Calculated properties

Q: What does PET-MAD, harmonic, on a structure that the potential relaxed and DFT didn't give for MoAu5P4 [P-1, No. 2]?
A: The ratio of the lowest phonon gap's upper edge to its lower (1 if there is no gap) by a learned potential is 1.03, the zero-point energy by a learned potential is 35.8 meV per atom and the vibrational entropy at 298 K by a learned potential is 359 J/(mol K).

Q: What does PET-MAD, harmonic, on a structure that the potential relaxed and DFT didn't give for AgGa4P3Se2 [C2/c, No. 15]?
A: The ratio of the lowest phonon gap's upper edge to its lower (1 if there is no gap) by a learned potential is 1.29, the zero-point energy by a learned potential is 36.5 meV per atom and the vibrational entropy at 298 K by a learned potential is 333 J/(mol K).

Q: What does PET-MAD, harmonic, on a structure that the potential relaxed and DFT didn't give for IrAg [P4/nmm, No. 129]?
A: The ratio of the lowest phonon gap's upper edge to its lower (1 if there is no gap) by a learned potential is 1, the zero-point energy by a learned potential is 21.4 meV per atom and the vibrational entropy at 298 K by a learned potential is 83.8 J/(mol K).

Q: What does PET-OMat, harmonic, on a structure that the potential relaxed and DFT didn't give for ZnSc2CrO6 [P-1, No. 2]?
A: The ratio of the lowest phonon gap's upper edge to its lower (1 if there is no gap) by a learned potential is 1, the zero-point energy by a learned potential is 64.3 meV per atom and the vibrational entropy at 298 K by a learned potential is 186 J/(mol K).

Q: What does PET-OMat, harmonic, on a structure that the potential relaxed and DFT didn't give for Mg3NiSb [Pbam, No. 55]?
A: The ratio of the lowest phonon gap's upper edge to its lower (1 if there is no gap) by a learned potential is 1, the zero-point energy by a learned potential is 30.9 meV per atom and the vibrational entropy at 298 K by a learned potential is 169.0 J/(mol K).

Task: estimate the a learned potential, harmonic, on a structure that the potential relaxed and DFT didn't result for SrCaO3 [P4/nmm].
Answer: ratio of the lowest phonon gap's upper edge to its lower (1 if there is no gap) by a learned potential 1.76, zero-point energy by a learned potential 53.6 meV per atom and vibrational entropy at 298 K by a learned potential 118.0 J/(mol K)

Task: estimate the PET-OMat, harmonic, on a structure that the potential relaxed and DFT didn't result for FeInHf2O6 [P2_1/c, No. 14].
Answer: ratio of the lowest phonon gap's upper edge to its lower (1 if there is no gap) by a learned potential 1, zero-point energy by a learned potential 59.7 meV per atom and vibrational entropy at 298 K by a learned potential 223 J/(mol K)

Q: What does PET-MAD, harmonic, on a structure that the potential relaxed and DFT didn't give for Sr2GeO3 [P21/c]?
A: The ratio of the lowest phonon gap's upper edge to its lower (1 if there is no gap) by a learned potential is 1.18, the zero-point energy by a learned potential is 48.8 meV per atom and the vibrational entropy at 298 K by a learned potential is 157.8 J/(mol K).

Task: estimate the a learned potential, harmonic, on a structure that the potential relaxed and DFT didn't result for columbite NiNb2O6.
Answer: ratio of the lowest phonon gap's upper edge to its lower (1 if there is no gap) by a learned potential 1, zero-point energy by a learned potential 72.1 meV per atom and vibrational entropy at 298 K by a learned potential 154.8 J/(mol K)

Task: estimate the a learned potential, harmonic, on a structure that the potential relaxed and DFT didn't result for TiNbB2 [Amm2, No. 38].
Answer: ratio of the lowest phonon gap's upper edge to its lower (1 if there is no gap) by a learned potential 1.38, zero-point energy by a learned potential 77.6 meV per atom and vibrational entropy at 298 K by a learned potential 56.8 J/(mol K)

Task: estimate the a learned potential, harmonic, on a structure that the potential relaxed and DFT didn't result for Fe3CrV4O16 [C2, No. 5].
Answer: ratio of the lowest phonon gap's upper edge to its lower (1 if there is no gap) by a learned potential 1.17, zero-point energy by a learned potential 74.6 meV per atom and vibrational entropy at 298 K by a learned potential 434 J/(mol K)

Task: estimate the PET-MAD, harmonic, on a structure that the potential relaxed and DFT didn't result for MgAlPO [P2].
Answer: ratio of the lowest phonon gap's upper edge to its lower (1 if there is no gap) by a learned potential 1, zero-point energy by a learned potential 64.7 meV per atom and vibrational entropy at 298 K by a learned potential 70.4 J/(mol K)

Task: estimate the a learned potential, harmonic, on a structure that the potential relaxed and DFT didn't result for LiLa2AuO6 [P21/c] (element: Au).
Answer: ratio of the lowest phonon gap's upper edge to its lower (1 if there is no gap) by a learned potential 1.15, zero-point energy by a learned potential 61.5 meV per atom, vibrational entropy at 298 K by a learned potential 210 J/(mol K) and mean frequency of Au's vibrations by a learned potential 210 cm⁻¹

Q: What does PET-MAD, harmonic, on a structure that the potential relaxed and DFT didn't give for Ta4CuC [Cm]?
A: The ratio of the lowest phonon gap's upper edge to its lower (1 if there is no gap) by a learned potential is 2.08, the zero-point energy by a learned potential is 40.6 meV per atom and the vibrational entropy at 298 K by a learned potential is 192.6 J/(mol K).

Task: estimate the PET-MAD, harmonic, on a structure that the potential relaxed and DFT didn't result for AlZr3N5 [C2/m].
Answer: ratio of the lowest phonon gap's upper edge to its lower (1 if there is no gap) by a learned potential 1, zero-point energy by a learned potential 74.0 meV per atom and vibrational entropy at 298 K by a learned potential 147.6 J/(mol K)

Q: What does PET-MAD, harmonic, on a structure that the potential relaxed and DFT didn't give for Au5SbS4 [P-1, No. 2]?
A: The ratio of the lowest phonon gap's upper edge to its lower (1 if there is no gap) by a learned potential is 2.02, the zero-point energy by a learned potential is 29.8 meV per atom and the vibrational entropy at 298 K by a learned potential is 416 J/(mol K).

Q: What does a learned potential, harmonic, on a structure that the potential relaxed and DFT didn't give for Rb2BaCu [P-3m1, No. 164]?
A: The ratio of the lowest phonon gap's upper edge to its lower (1 if there is no gap) by a learned potential is 1, the zero-point energy by a learned potential is 11.3 meV per atom and the vibrational entropy at 298 K by a learned potential is 237.6 J/(mol K).

Task: estimate the a learned potential, harmonic, on a structure that the potential relaxed and DFT didn't result for La2LuGa4AlO12 [I41/acd].
Answer: ratio of the lowest phonon gap's upper edge to its lower (1 if there is no gap) by a learned potential 1, zero-point energy by a learned potential 68.9 meV per atom and vibrational entropy at 298 K by a learned potential 366 J/(mol K)

Task: estimate the a learned potential, harmonic, on a structure that the potential relaxed and DFT didn't result for Hf2BTe [P63/mmc].
Answer: ratio of the lowest phonon gap's upper edge to its lower (1 if there is no gap) by a learned potential 2.62, zero-point energy by a learned potential 43.4 meV per atom and vibrational entropy at 298 K by a learned potential 120.0 J/(mol K)

Task: estimate the a learned potential, harmonic, on a structure that the potential relaxed and DFT didn't result for Ba23HgSb8(BO3)8 [P3m1, No. 156].
Answer: ratio of the lowest phonon gap's upper edge to its lower (1 if there is no gap) by a learned potential 1.98, zero-point energy by a learned potential 59.0 meV per atom and vibrational entropy at 298 K by a learned potential 1984 J/(mol K)

Q: What does a learned potential, harmonic, on a structure that the potential relaxed and DFT didn't give for Pr3Pt8Ga3 [Immm, No. 71]?
A: The ratio of the lowest phonon gap's upper edge to its lower (1 if there is no gap) by a learned potential is 1.15, the zero-point energy by a learned potential is 21.2 meV per atom and the vibrational entropy at 298 K by a learned potential is 619 J/(mol K).

Task: estimate the PET-MAD, harmonic, on a structure that the potential relaxed and DFT didn't result for RuAl2Si [P6_3/mmc, No. 194].
Answer: ratio of the lowest phonon gap's upper edge to its lower (1 if there is no gap) by a learned potential 1, zero-point energy by a learned potential 48.1 meV per atom and vibrational entropy at 298 K by a learned potential 92.8 J/(mol K)

Task: estimate the PET-OMat, harmonic, on a structure that the potential relaxed and DFT didn't result for TbTiVN4 [Pna2_1, No. 33].
Answer: ratio of the lowest phonon gap's upper edge to its lower (1 if there is no gap) by a learned potential 1.1, zero-point energy by a learned potential 72.7 meV per atom and vibrational entropy at 298 K by a learned potential 130.9 J/(mol K)

Q: What does PET-MAD, harmonic, on a structure that the potential relaxed and DFT didn't give for GeWO5 [P-1, No. 2]?
A: The ratio of the lowest phonon gap's upper edge to its lower (1 if there is no gap) by a learned potential is 1, the zero-point energy by a learned potential is 76.7 meV per atom and the vibrational entropy at 298 K by a learned potential is 119.7 J/(mol K).